Computed values

Task: estimate the r2SCAN result for Co4GeB in Pnma (remark: the magnetic order is undecided).
Answer: largest atom-resolved magnetic moment 1.46 μ_B, saturation magnetisation μ_0M_s 0.00 T, magnitude of the spin polarisation P at the Fermi energy 0.00 % and energy change from FM to the most stable non-FM ordering -2 meV per magnetic atom

Task: estimate the r2SCAN result for Zr5Pb3Ge in P63/mcm, hexagonal.
Answer: imaginary part of the dielectric constant due to interband transitions at 0.5 eV 32, imaginary part of the dielectric constant due to interband transitions at 0.75 eV 28, imaginary part of the dielectric constant due to interband transitions at 1 eV 23, imaginary part of the dielectric constant due to interband transitions at 1.25 eV 20, imaginary part of the dielectric constant due to interband transitions at 1.5 eV 22 and imaginary part of the dielectric constant due to interband transitions at 2 eV 21

Task: estimate the r2SCAN+U+rVV10 result for C3H4FeO5 in Pc, monoclinic.
Answer: in-plane me* 9.5 m0, m*_DOS (electrons) 11 m0, effective density of states at the conduction band edge at 300 K 9.6e+20 cm⁻³, energy separation to the next conduction band of the same spin 0.01 eV, hole effective mass parallel to the layers 39 m0 and hole DOS mass mdh 21 m0

Task: estimate the a hydrogen-like model (on r2SCAN's band mass) result for a hafnium dopant on an aluminum site (Hf_Al) in ZnGaAl2SiN5 in P21, monoclinic (remark: a hydrogen-like estimate).
Answer: HSE06-calculated depth ΔE of the deepest defect level from the closer of Ec and Ev 0.06 eV and HSE06 depth of the Hf donor level below the CBM 0.06 eV